Compound  Space group  System  Theory  Remark  Result
Zn3BeS4  P-43m  -  r2SCAN+rVV10  -  modulus of rigidity 41 GPa; Young's modulus (Y) 107 GPa
SrCl2·2H2O  C2/c  -  r2SCAN+rVV10  -  elastic stiffness constant C46 -0.8 GPa
Nd5Sb3  P63/mcm  -  r2SCAN+rVV10  -  number of electrons outside the atoms per formula unit 0.07
ScAuIn  P63/mmc  -  r2SCAN meta-GGA  -  per-atom electron population of the occupied Sc(3d) states 1.9; mean energy of the filled scandium 3d states measured from the Fermi level -2.35 eV; per-atom electron population of the occupied Au(5d) states 9.6; mean energy of the filled gold 5d states measured from the Fermi level -5.30 eV; per-atom electron population of the occupied In(5s) states 1.2; mean energy of the filled indium 5s states measured from the Fermi level -6.06 eV
RbGdCdTe3  Cmcm  -  r2SCAN+rVV10  -  heat of formation -1.26 eV per atom
CaAgMnCl6  P-31c  -  r2SCAN+U  -  Js 0.22 T; spin polarization at EF 100 %
1L HfSe2/Sc(0001)  -  -  r2SCAN+rVV10  the sheet didn't stay whole  unrelaxed separation energy per unit area 2.10 J/m²; vertical separation dz at the interface 2.17 Å; work function Φ of the contact 3.68 eV; ΔE_vac on adding the sheet 1.09 eV
Nb2Ir2InBi  I-42d  -  r2SCAN meta-GGA  -  per-atom electron population of the occupied Nb(4d) states 4.1; niobium 4d band centre (filled states only, valence band top at zero) -2.21 eV; per-atom electron population of the occupied Ir(5d) states 8.0; iridium 5d band centre (filled states only, valence band top at zero) -3.01 eV; per-atom electron population of the occupied In(5s) states 1.1; indium 5s band centre (filled states only, valence band top at zero) -6.04 eV
HfAg3  P4/nmm  -  r2SCAN meta-GGA  -  elastic stiffness constant C11 147 GPa; elastic stiffness constant C12 63.1 GPa; elastic stiffness constant C13 96.8 GPa; elastic stiffness constant C33 119 GPa; elastic stiffness constant C44 55.0 GPa; elastic stiffness constant C66 30.2 GPa
ordered Sn0.25Si0.25Ge0.5  P3m1  +2% (0001) biaxial strain  GFN1-xTB (tight binding)  -  volume per atom 26.3 A^3/atom
Ta2Mo9  C2/m  -  r2SCAN meta-GGA  -  per-atom electron population of the occupied Ta(5d) states 3.9; mean energy of the filled tantalum 5d states measured from the Fermi level -2.55 eV; per-atom electron population of the occupied Mo(4d) states 5.2; mean energy of the filled molybdenum 4d states measured from the Fermi level -2.71 eV
Ca2TmTaO6  P21/c  -  r2SCAN meta-GGA  -  splitting of the top two valence bands 0.00 eV
Sc3PtC  Imma  -  r2SCAN meta-GGA  -  average interband ε₂ between 800 and 2500 nm 26
CaCo6P4  P-6m2  -  r2SCAN meta-GGA  -  modulus of rigidity 106 GPa; Young's modulus (Y) 269 GPa; ν 0.26; ρ 6.72 g/cm³; hydrostatic bulk modulus 190 GPa; elastic anisotropy (universal index) 0.08
Hf2Ga  I4/mcm  dilute Si impurity  r2SCAN meta-GGA  it replaces Ga  enthalpy of solution at saturation 0.00 eV; volume change of the host lattice -3.1 Å³ per solute atom
BaUP2S8  P42/mbc  -  r2SCAN+rVV10  -  distance to the convex hull 0.0 meV per atom; atomisation energy per atom 4.46 eV per atom; ρ 3.78 g/cm³; formation enthalpy with spin-orbit coupling -1.130 eV per atom